{"compound": "monoclinic RbAgTiTe₃", "space_group": "No. 11", "method": "r²SCAN+rVV10", "energy above hull [meV/atom]": 23, "cohesive energy [eV/atom]": 3.54, "density [g/cm³]": 5.72, "formation energy with spin-orbit coupling [eV/atom]": -0.796}